Simulation summary

BaSb2Se4 [Cmcm] by r2SCAN+rVV10 → occupied Se 4p band centre relative to the VBM -2.57 eV
Cs4HfTe4 [I-42m] by r2SCAN+rVV10 → occupied Te 5p band centre relative to the VBM -0.90 eV